Simulation summary

Formula; Symmetry; Theory; Result
orthorhombic SmCrO3; -; rVV10; "cell volume 233.2 Å³; number of atoms in the cell 20"
CdZn2Se3; P3m1, #156; LDA; "cell volume 141.7 Å³; number of atoms in the cell 6"
YAuO2; P63/mmc, #194; r2SCAN; "cell volume (Z = 2) 131.9 Å³; volume per atom 16.49 Å³"
Sr2AlO4; I4/mmm, #139; SevenNet-l3i5 (machine-learned potential); "cell volume 184.8 Å³; number of atoms in the cell 14"
K2SnBr4; C2/m, #12; PBEsol; "cell volume 480.0 Å³; number of formula units Z 2; volume per atom 34.29 Å³"
TaWN2; Imm2, #44; PBE; "cell volume 85.16 Å³; number of atoms in the cell 8; volume per atom 10.64 Å³"
Ba3Pd3Zn3AlSi2; Cm, #8; MACE-MPA-0 (machine-learned potential); "cell volume 586.6 Å³; number of atoms in the cell 24; volume per atom 24.44 Å³"
RaInO6I; P312, #149; PET-MAD-S 1.6 (machine-learned potential); cell volume (Z = 1) 149.9 Å³
BaAg2InSe4; I-42m; r2SCAN; "cell volume 438.6 Å³; number of atoms in the cell 16; volume per atom 27.41 Å³"
MgBe2N2; I4/mcm, #140; r2SCAN+rVV10; "cell volume 229.4 Å³; number of atoms in the cell 20"
LiCuGa2Se2S2; C2, #5; SevenNet-0 (machine-learned potential); "cell volume 341.0 Å³; number of atoms in the cell 16"
Zn5S3Se2; Imm2, #44; r2SCAN; "cell volume 415.1 Å³; number of formula units Z 2; volume per atom 20.76 Å³"
Gd2MoO6; C2/c, #15; r2SCAN; "cell volume 952.6 Å³; number of atoms in the cell 72"
Hf5NbN6; C2/m, #12; PET-OMat-S (machine-learned potential); "cell volume 277.9 Å³; number of formula units Z 2"
RbPCl6; C2/m, #12; PBEsol; "cell volume 453.0 Å³; number of formula units Z 2"
InBP2; P-3m1, #164; PET-OMat-S (machine-learned potential); "cell volume 144.3 Å³; number of atoms in the cell 8"